Calculated properties

* Sn$_{3}$SiSSe$_{7}$ (P1, triclinic): PET-MAD-S 1.6 (machine-learned potential) unit cell volume 359.2 Å³, number of formula units Z 1
* ZnInPTe (R3m, rhombohedral): PBEsol unit cell volume (hexagonal axes, 12 atoms) 319.1 Å³, volume per atom 26.59 Å³
* Ca$_{4}$AuCu (I422, tetragonal): r2SCAN unit cell volume 348.5 Å³, number of atoms in the cell 12
* GeHgSeTe (P$\bar{6}$m2, hexagonal): r2SCAN+rVV10 unit cell volume 273.7 Å³, number of atoms in the cell 8
* Tl$_{6}$PbI$_{10}$ (P$\bar{3}$1c, trigonal): r2SCAN+rVV10 unit cell volume 1284 Å³, number of formula units Z 2
* Pd4In3Sb (Cmmm): PET-OMat-S (machine-learned potential) unit cell volume (16 atoms) 322.7 Å³
* SbAsO$_{4}$ (P2$_{1}$/m, monoclinic): r2SCAN unit cell volume (Z = 2) 183.4 Å³
* Si (I-42d): r2SCAN unit cell volume (12 atoms) 215.3 Å³
* marcasite iron ditelluride (Pnnm, orthorhombic): PET-OMat-S (machine-learned potential) unit cell volume (Z = 2) 127.6 Å³, volume per atom 21.27 Å³
* WN (P63mc): PBEsol unit cell volume 46.19 Å³, number of atoms in the cell 4
* ordered Hf$_{0.75}$Zr$_{0.25}$O$_{2}$ (P$\bar{4}$2m, tetragonal): PBE unit cell volume (12 atoms) 137.2 Å³
* perovskite Ti$_{3}$AlC: LDA unit cell volume 69.29 Å³, number of atoms in the cell 5
* NaYF4 (R-3m): PBE unit cell volume (hexagonal axes) 261.7 Å³, number of atoms in the cell 18, volume per atom 14.54 Å³
* MgZnSe$_{2}$ (Pmn2$_{1}$, orthorhombic): PBEsol (remark: doubtful: it relaxed to a cell whose proportions differ from the given one's by over 8%) unit cell volume 193.8 Å³, number of formula units Z 2
* MgCu$_{2}$F$_{12}$ (P$\bar{4}$m2, tetragonal): PBEsol+D3(BJ) unit cell volume 187.9 Å³, number of atoms in the cell 15
* palladium monosilicide (PdSi) (P2$_{1}$3, cubic): r2SCAN unit cell volume (Z = 4) 113.4 Å³, volume per atom 14.17 Å³
* SrGeAs$_{2}$ (C2/c, monoclinic): r2SCAN+rVV10 unit cell volume 1686 Å³, number of formula units Z 16
* Cs$_{4}$SnGeI$_{11}$Cl (Cm, monoclinic): PBEsol unit cell volume 1484 Å³, number of formula units Z 2, volume per atom 41.22 Å³
* rutile WO2 (P42/mnm): LDA unit cell volume 65.01 Å³, number of formula units Z 2
* RhPSe (P2$_{1}$3, cubic): r2SCAN+rVV10 unit cell volume 196.0 Å³, number of atoms in the cell 12, volume per atom 16.34 Å³
* rock-salt potassium iodide: SevenNet-0+D3(BJ) (machine-learned potential) unit cell volume 346.0 Å³, number of atoms in the cell 8, volume per atom 43.24 Å³
* yttrium hafnate pyrochlore: r2SCAN unit cell volume (Z = 8) 1143 Å³
* LaRuGe3 (I4mm): optB88-vdW unit cell volume 206.4 Å³, number of atoms in the cell 10, volume per atom 20.64 Å³
* L10 TaIr: optB88-vdW unit cell volume (2 atoms) 32.11 Å³, volume per atom 16.06 Å³